Simulation summary

crystal & space group & functional & α$_{V}$/3 at 1000 K [ppm/°C] & α$_{V}$/3 at 1300 K [ppm/°C] \\
\hline
LaRu3B2 & P6/mmm & r2SCAN & 10.6 & 10.8 \\